{"compound": "Ta2Nb2Co4SiGe3", "space_group": "I-42m", "method": "hybrid DFT (HSE06)", "mass per unit volume [g/cm^3]": 9.607, "average nearest-neighbor distance [Å]": 2.420, "lattice parameter a [Å]": 5.624, "unit-cell edge length c [Å]": 11.25, "average distance from Si to its 4 nearest neighbors [Å]": 2.404, "average distance from Ge to its 4 nearest neighbors [Å]": 2.446}
{"compound": "Ca2HfO4", "space_group": "I4/mmm", "method": "hybrid DFT (HSE06)", "mass per unit volume [g/cm^3]": 5.442, "average nearest-neighbor distance [Å]": 2.078, "lattice parameter a [Å]": 4.041, "unit-cell edge length c [Å]": 12.06, "average distance from the Ca site to its 9 nearest neighbors [Å]": 2.717}
{"compound": "amorphous Co88P12", "method": "DFT (r2SCAN)", "remark": "a learned potential made the glass; some cells are partly ordered", "dens. [g/cm^3]": 8.44}
{"compound": "ordered In0.5Ga0.5Sb2", "space_group": "R3m", "method": "r2SCAN+rVV10", "mass per unit volume [g/cm^3]": 5.95, "E_hull (compound itself excluded from the hull) [meV atom⁻¹]": 80, "E_coh per atom [eV atom⁻¹]": 2.87}
{"compound": "Mn3Sb(PO4)4", "space_group": "Cm", "method": "r2SCAN+U", "mass per unit volume [g/cm^3]": 3.78}
{"compound": "Mg4BAsSe4", "space_group": "P3m1", "method": "r2SCAN+rVV10", "mass per unit volume [g/cm^3]": 4.40, "E_hull (compound itself excluded from the hull) [meV atom⁻¹]": 94, "E_coh per atom [eV atom⁻¹]": 3.85, "N(EF) [per eV per atom]": 0.02}
{"compound": "Hf6AlGaN", "space_group": "P3m1", "method": "DFT (r2SCAN)", "mass per unit volume [g/cm^3]": 11.90, "average nearest-neighbor distance [Å]": 2.401, "lattice parameter a [Å]": 6.159, "unit-cell edge length c [Å]": 5.021, "average distance from the Al site to its 12 nearest neighbors [Å]": 3.070}
{"compound": "non-crystalline Si0.87Ca0.13O0.877N0.662", "method": "r2SCAN+rVV10", "remark": "a learned potential made the glass", "dens. [g/cm^3]": 2.72}
{"compound": "PtTiF7", "space_group": "C2", "method": "r2SCAN+rVV10", "mass per unit volume [g/cm^3]": 5.19, "E_hull (compound itself excluded from the hull) [meV atom⁻¹]": 32, "E_coh per atom [eV atom⁻¹]": 4.52}
{"compound": "non-crystalline Al0.62Hf0.38O1.403N0.191", "method": "r2SCAN+rVV10", "remark": "a learned potential made the glass", "mass density ρm [g/cm^3]": 6.135, "elastic modulus [GPa]": 158.580, "average cation coordination number": 5.188, "mean bond length [Å]": 1.951, "ΔEf [eV atom⁻¹]": -3.157}
{"compound": "amorphous Si48La47Ti5 oxide", "method": "a learned potential", "ρ_mass [g/cm^3]": 4.488, "atom density [atoms/nm³]": 68.305, "average cation coordination number": 5.642}
{"compound": "Ho4Ir3", "space_group": "R-3m", "method": "r2SCAN+D4", "mass per unit volume [g/cm^3]": 13.58, "E_hull (compound itself excluded from the hull) [meV atom⁻¹]": -9, "N(EF) [per eV per atom]": 0.41}
{"compound": "Pr2SbO2", "space_group": "I4/mmm", "method": "DFT (PBEsol)", "mass per unit volume [g/cm^3]": 6.64, "E_hull (compound itself excluded from the hull) [meV atom⁻¹]": -31, "N(EF) [per eV per atom]": 0.16}
{"compound": "TiMn3RuP4", "space_group": "C2/m", "method": "r2SCAN+rVV10", "mass per unit volume [g/cm^3]": 5.85, "E_coh per atom [eV atom⁻¹]": 4.73, "N(EF) [per eV per atom]": 0.553}
{"compound": "La4Re6O19", "space_group": "I23", "method": "DFT (r2SCAN)", "mass per unit volume [g/cm^3]": 8.85, "E_hull (compound itself excluded from the hull) [meV atom⁻¹]": -11, "E_coh per atom [eV atom⁻¹]": 6.43, "N(EF) [per eV per atom]": 0.09}
{"compound": "TaWS4", "space_group": "Pmma", "method": "r2SCAN+D3(BJ)", "mass per unit volume [g/cm^3]": 7.295, "average nearest-neighbor distance [Å]": 2.420, "lattice parameter a [Å]": 12.24, "b [Å]": 3.250, "unit-cell edge length c [Å]": 5.643, "average distance from W to its 6 nearest neighbors [Å]": 2.417}
{"compound": "non-crystalline (ZnO)0.643(In2O3)0.17(HfO2)0.094(MgO)0.094", "method": "r2SCAN+rVV10", "remark": "a learned potential made the glass", "mass density ρm [g/cm^3]": 6.272, "elastic modulus [GPa]": 103, "average cation coordination number": 4.79, "mean bond length [Å]": 2.059, "ΔEf [eV atom⁻¹]": -1.92}
{"compound": "CaMn2P2", "space_group": "I4/mmm", "method": "DFT (r2SCAN)", "remark": "elastically unstable", "mass per unit volume [g/cm^3]": 3.85}
{"compound": "VFe", "space_group": "I4/mcm", "method": "DFT (r2SCAN)", "mass per unit volume [g/cm^3]": 7.00, "E_hull (compound itself excluded from the hull) [meV atom⁻¹]": 357, "E_coh per atom [eV atom⁻¹]": 4.42, "N(EF) [per eV per atom]": 0.79}
{"compound": "Cu2O3", "space_group": "Fdd2", "method": "DFT (r2SCAN)", "mass per unit volume [g/cm^3]": 5.93, "E_hull (compound itself excluded from the hull) [meV atom⁻¹]": 73, "E_coh per atom [eV atom⁻¹]": 3.81}
{"compound": "La8RhGe5", "space_group": "I-4", "method": "DFT (r2SCAN)", "mass per unit volume [g/cm^3]": 6.42, "E_hull (compound itself excluded from the hull) [meV atom⁻¹]": 37, "E_coh per atom [eV atom⁻¹]": 4.92, "N(EF) [per eV per atom]": 0.40}
{"compound": "non-crystalline Ge49Te11Se40 (at.%)", "method": "r2SCAN+rVV10", "remark": "a learned potential made the glass", "dens. [g/cm^3]": 4.95}
{"compound": "Ba3Ta3O10", "space_group": "Cmcm", "method": "DFT (r2SCAN)", "mass per unit volume [g/cm^3]": 7.93, "E_hull (compound itself excluded from the hull) [meV atom⁻¹]": 13, "E_coh per atom [eV atom⁻¹]": 6.91, "N(EF) [per eV per atom]": 0.23}
{"compound": "Hf2VC2", "space_group": "R-3m", "method": "DFT (r2SCAN)", "mass per unit volume [g/cm^3]": 10.83, "average nearest-neighbor distance [Å]": 2.184, "lattice parameter a [Å]": 3.184, "unit-cell edge length c [Å]": 22.63, "average distance from the Hf site to its 3 nearest neighbors [Å]": 2.199}